First-principles data

compound & space group & functional & result \\
\hline
Ti2MgNH & R3m & DFT (r2SCAN) & unit cell volume (hexagonal axes) 174.5 Å³; number of atoms in the cell 15 \\
C14H18Ag2Br4N2 & P21/c & r²SCAN+rVV10 & cell volume 968.8 Å³; number of atoms in the cell 80 \\
Zn3BN3 & P4/mmm & AM05 & cell volume V (Z = 1) 71.76 Å³; volume per atom 10.25 Å³ \\
PdCa2O3 & Immm & DFT (PBE) & cell volume V (Z = 2) 162.5 Å³; volume per atom 13.54 Å³ \\
Ga3InLa3 & C2/m & DFT (r2SCAN) & unit-cell volume (28 atoms) 756.3 Å³ \\
GaPt2CaSr & Imm2 & DFT (PBEsol) & volume of the conventional unit cell (Z = 2) 218.7 Å³; volume per atom 21.87 Å³ \\
ordered Zn0.25Cd0.75S0.25Te0.75 & P3m1 & PET-OMat-S (machine-learned potential) & cell volume (8 atoms) 257.5 Å³ \\
rock-salt HfC & - & DFT (PBE) & conventional cell volume 100.7 Å³; number of atoms in the cell 8; volume per atom 12.58 Å³ \\
Ni2ZrAs & P63/mmc & DFT (r2SCAN) & unit cell volume 113.7 Å³; number of atoms in the cell 8 \\
Al3N2As & P3m1 & PET-OMAD-S (machine-learned potential) & volume of the conventional unit cell (Z = 1) 82.57 Å³ \\
Ga4NP3 & R3m & DFT (PBE) & volume of the conventional unit cell (hexagonal axes) 445.5 Å³; number of formula units Z 3; volume per atom 18.56 Å³ \\
Pb5SnTe6 & C2/m & DFT (r2SCAN) & unit cell volume 827.6 Å³; number of formula units Z 2; volume per atom 34.48 Å³ \\